Computed values

- Co₃Ga₂Ge [Cmmm]: r²SCAN enthalpy of formation -0.10 eV per atom
- TaVGa [Imma]: r²SCAN ρ 11.02 g cm⁻³, energy above the convex hull of competing phases 44 meV atom⁻¹, cohesion energy 5.40 eV per atom, DOS at the Fermi level 0.61 per eV per atom